Simulation summary

RbPbMn2I8 (space group P-3); r²SCAN+U+rVV10; site moments (Pb): -0.03 μB; site moments (Mn): 4.44 μB
Li3CuF6 (space group Pna2_1); r²SCAN; site moments (Cu): 1.22 μB
Na3Y3PaS8 (space group R-3m); r²SCAN; site moments (Pa): 0.90 μB
YbCr2Al20 (space group Fd-3m); r²SCAN; site moments (Cr): 1.71 μB
CrBe12 (space group I4/mmm); r²SCAN; site moments (Cr): 2.37 μB
Co5Ga (space group C2/m); r²SCAN; site moments (Ga): -0.05 μB
Fe2Pd5Pt (space group Pbam); r²SCAN; site moments (Fe): 3.56 μB; site moments (Pt): 0.45 μB
Rb2LiPuBr5 (space group Cmc2_1); r²SCAN+U; site moments (Pu): 5.56 μB
SrCuCrS3 (space group Cmcm); r²SCAN; site moments (Cr): 2.90 μB
Rb3Ce3CrSe8 (space group R-3m); r²SCAN+rVV10; site moments (Ce): 0.74 μB; site moments (Cr): 3.03 μB
CrRh5 (space group Cmmm); r²SCAN; site moments (Cr): 2.60 μB
CrMnRu (space group Imma); r²SCAN; site moments (Cr): -1.16 μB; site moments (Mn): 1.96 μB; site moments (Ru): -0.17 μB
LaCeCd2As2O2 (space group P4mm); r²SCAN; site moments (Ce): 0.90 μB
MoFe3 (space group Pm-3n); r²SCAN; site moments (Mo): -0.92 μB; site moments (Fe): 2.42 μB
Ti6Rh7Al16 (space group Fm-3m); r²SCAN; site moments (Ti): 0.08 μB
CrMn2Pt (space group I4/mmm); r²SCAN; site moments (Cr): -3.35 μB; site moments (Mn): 3.88 μB; site moments (Pt): 0.26 μB
BaMg2PtAl (space group P4/mmm); r²SCAN; site moments (Ba): 0.18 μB; site moments (Pt): 0.11 μB
Rb3Li2VF9 (space group C2/m); r²SCAN+U; site moments (V): 0.78 μB
K3Sr2UO6 (space group C2/m); r²SCAN+U; site moments (U): 0.91 μB
CrVW2O8 (space group Cmmm); r²SCAN+U; site moments (Cr): 2.47 μB; site moments (V): 1.55 μB; site moments (W): 0.50 μB
La2Ni9In (space group Cmmm); r²SCAN; site moments (La): -0.05 μB
BaSc2Ni9 (space group R-3m); r²SCAN; site moments (Ba): -0.03 μB; site moments (Sc): -0.10 μB
CoPd8Zn2 (space group C2/m); r²SCAN; site moments (Co): 2.33 μB
HfPd2Zn3 (space group P4mm); r²SCAN; site moments (Hf): 0.23 μB
α-(O2)AuF6; r²SCAN+rVV10; site moments (O): 0.29 μB
MnCo2NiGa4 (space group R-3m); r²SCAN; site moments (Mn): 3.43 μB; site moments (Co): 1.09 μB; site moments (Ni): 0.28 μB
BiCu3O6 (space group Cmmm); r²SCAN; site moments (Bi): 0.10 μB
ScHfFeCu (space group P4mm); r²SCAN; site moments (Sc): -0.21 μB; site moments (Hf): -0.20 μB; site moments (Fe): 1.46 μB